First-principles data

DFT-LDA run on Pt2Si (space group P63/mmc) (remark: doubtful: it includes the strain energy of another functional's geometry) finished: formation energy = -0.45 eV per atom [expt.: Pt2Si (I4/mmm): formation enthalpy -213 kJ/mol, or -0.737 eV/atom (298 K)]